DFT results

Crystal  Space group  Functional  Lowest Γ-point optical phonon frequency from a machine-learned potential (negative if imaginary) [cm-1]  ω_max(Γ) (MLIP, no LO-TO splitting) [cm-1]  Lowest phonon frequency at cell-doubling wavevectors from a machine-learning potential (negative if imaginary) [cm-1]  Largest imaginary phonon frequency from a machine-learning potential (given as negative, 0 if none) [cm-1]  MLIP maximum phonon frequency [cm-1]  ⟨ωph⟩ (ML potential) [cm-1]
rhombohedral YScO₃ (yttrium scandium oxide)  R-3  a learned potential, harmonic, on a structure that the potential relaxed and DFT didn't  175  632  90  0  735  350